DFT results

With HSE06, we obtain for rhombohedral MgZn4SSe4 in R3m a unit-cell volume (hexagonal axes, 30 atoms) of 693.1 Å³ and a volume per atom of 23.10 Å³. With PET-OMAD-S (machine-learned potential), we obtain for orthorhombic Sn5Hg2Se3Te4 in Imm2 a unit-cell volume (28 atoms) of 780.3 Å³. With PBE, we obtain for cubic Pd2MnSn in Fm-3m a unit-cell volume of 265.1 Å³ and a number of formula units Z of 4. Calculations on monoclinic Ni3Cu3Sn2 in Pm with PET-OMat-S (machine-learned potential) yield a unit-cell volume (Z = 1) of 108.3 Å³ and a volume per atom of 13.54 Å³. With r2SCAN+rVV10, we obtain for orthorhombic Na2RaCl4 in Cmcm a unit-cell volume (Z = 4) of 740.3 Å³ and a volume per atom of 26.44 Å³. With HSEsol, we obtain for monoclinic Hg3TeS2 in Cc a unit-cell volume (Z = 4) of 665.3 Å³. With HSE06, we obtain for cubic TaNi in Pm-3m a unit-cell volume of 28.44 Å³ and a number of formula units Z of 1. With PBE+D3(BJ), we obtain for Bi-I a unit-cell volume (hexagonal axes, 6 atoms) of 207.2 Å³. With SevenNet-l3i5 (machine-learned potential), we obtain for tetragonal SrPb2SnO in P4/mmm a unit-cell volume of 134.4 Å³ and a number of formula units Z of 1. Calculations on monoclinic In2Ga2SSe3 in Pm with LDA yield a unit-cell volume of 200.7 Å³ and a number of atoms in the cell of 8. Calculations on orthorhombic Mg2HgAs2 in Ibca with r2SCANh yield a unit-cell volume (Z = 16) of 1948 Å³. Calculations on tetragonal Ga4NP2Sb in P-4m2 with r2SCAN yield a unit-cell volume of 155.7 Å³ and a number of formula units Z of 1. With PET-MAD-S 1.6 (machine-learned potential), we obtain for Ge2Hg2S3Te in Cm a unit-cell volume of 388.7 Å³ and a number of atoms in the cell of 16. Calculations on tetragonal SrHfO3 in I4/mcm with r2SCAN yield a unit-cell volume (20 atoms) of 273.6 Å³. Calculations on orthorhombic Th2Co2Tl in Cmmm with r2SCAN yield a unit-cell volume (10 atoms) of 216.4 Å³. Calculations on CoCuZnAl in Cmm2 with r2SCAN+rVV10 yield a unit-cell volume (Z = 2) of 95.82 Å³. With r2SCAN, we obtain for CsGeTaS5 in P-1 a unit-cell volume of 439.9 Å³, a number of atoms in the cell of 16 and a volume per atom of 27.49 Å³. Calculations on tetragonal BaAl4 in I4/mmm with PET-OMat-S (machine-learned potential) yield a unit-cell volume of 237.5 Å³, a number of formula units Z of 2 and a volume per atom of 23.75 Å³. Calculations on trigonal MoWNi in P3m1 with EAM (force field) yield a unit-cell volume of 46.56 Å³ and a number of atoms in the cell of 3. With r2SCAN+U, we obtain for orthorhombic LaFeO3 in Pnma a unit-cell volume of 244.4 Å³ and a number of atoms in the cell of 20. With PET-OMAD-S (machine-learned potential), we obtain for monoclinic Ge3Si5 in C2/c a unit-cell volume of 668.9 Å³ and a number of formula units Z of 4. With PET-MAD-S 1.6 (machine-learned potential), we obtain for stannite-type Cu2CdSnSe4 a unit-cell volume (Z = 2) of 393.5 Å³ and a volume per atom of 24.59 Å³. With MACE-MPA-0 (machine-learned potential), we obtain for Ti4MnCo in P2/m a unit-cell volume (Z = 1) of 85.87 Å³ and a volume per atom of 14.31 Å³. With HSE06, we obtain for cubic MgLaCu2 in Fm-3m a unit-cell volume of 334.3 Å³ and a number of atoms in the cell of 16. Calculations on tetragonal Ag5PO4Te in P4/nmm with AM05 yield a unit-cell volume (Z = 2) of 350.1 Å³. Calculations on monoclinic Sn3In2Se3Te3 in C2/m with PBEsol yield a unit-cell volume (22 atoms) of 621.7 Å³ and a volume per atom of 28.26 Å³. Calculations on triclinic ZnCdGe2P3As in P1 with r2SCAN yield a unit-cell volume of 174.5 Å³, a number of formula units Z of 1 and a volume per atom of 21.81 Å³. Calculations on NiIn3 in P63/mmc with PBEsol yield a unit-cell volume of 184.0 Å³, a number of atoms in the cell of 8 and a volume per atom of 23.00 Å³. With r2SCAN, we obtain for cubic HfFeIrGa in F-43m a unit-cell volume of 231.8 Å³, a number of atoms in the cell of 16 and a volume per atom of 14.49 Å³. Calculations on rhombohedral HfTiC2 in R-3m with r2SCAN yield a unit-cell volume (hexagonal axes) of 136.0 Å³, a number of formula units Z of 3 and a volume per atom of 11.33 Å³. With PET-OMAD-S (machine-learned potential), we obtain for trigonal BeZn2Cu3 in P-3m1 a unit-cell volume (Z = 1) of 68.89 Å³ and a volume per atom of 11.48 Å³. Calculations on Ra2LuNbO6 in P63mc with r2SCAN yield a unit-cell volume (Z = 2) of 328.8 Å³.